Crystal & Space group & Method & Result \\
\hline
Ca4ZnAl & P4/mmm & r²SCAN & volume-specific absorption cross-section σ$_{abs}$/V of a small sphere in H₂O (400–700 nm) 46 μm²/μm³; volume-specific absorption cross-section σ$_{abs}$/V of a small sphere in H₂O (700–1350 nm) 5.5 μm²/μm³ \\
CaHf(AsO4)2 & I-4m2 & r²SCAN & root-mean-square displacement of Ca along one axis at 298 K 0.069 Å; root-mean-square displacement of Hf along one axis at 298 K 0.062 Å; root-mean-square displacement of As along one axis at 298 K 0.061 Å; root-mean-square displacement of O along one axis at 298 K 0.089 Å \\